Calculated properties

IrMn (P4/mmm), +1.2% shear strain between [110] and [001]
functional: PBEsol+DMFT
electronic specific heat coefficient: 22.50 mJ/(mol K²)

In7Ga (Fm-3m)
functional: DFT (r2SCAN)
cohesive energy: 2.42 eV atom⁻¹
density of states at the Fermi energy: 0.49 per eV per atom
band value of the electronic specific heat coefficient: 9.20 mJ/(mol K²)
crystal density: 7.18 g cm⁻³